PbGeO2 (Pc), two-dimensional structure, 1-layer-thick film / r2SCAN+rVV10 (remark: doubtful: it includes the strain energy of another functional's geometry) / heat of formation -1.30 eV/atom
ZnNa2Ge (F-43m) / PBEsol+D3(BJ) (remark: doubtful: it includes the strain energy of another functional's geometry) / heat of formation -0.06 eV/atom
Ni2Mg2Si (Immm) / DFT-r2SCAN / heat of formation -0.37 eV/atom
AgTa2 (P-3m1) / DFT-PBEsol / heat of formation 0.37 eV/atom
Na6MgCH4Cl8 (F-43m) / DFT-r2SCAN / heat of formation -1.61 eV/atom
PbCs2ClF3 (I4mm) / r2SCAN+rVV10 / heat of formation -2.58 eV/atom
LiAgSe (F-43m) / DFT-r2SCAN / heat of formation -0.76 eV/atom
Al3Ru2 (P-3m1) / DFT-r2SCAN / heat of formation -0.49 eV/atom
AlLaAg2S4 (I-42m) / DFT-r2SCAN / heat of formation -1.22 eV/atom
ZrRhSn (Pnma) / DFT-r2SCAN / heat of formation -0.76 eV/atom
spinel disodium tungstate / DFT-PBE / heat of formation -2.16 eV/atom [experimental value: formation enthalpy = -370.2 kcal/mol (298 K)]
SnLiCsSe2 (Pnma) / r2SCAN+rVV10 / heat of formation -1.05 eV/atom